- MoGa2BaS6 [P1, #1]: r2SCAN conventional cell volume 2030 Å³, number of atoms in the cell 80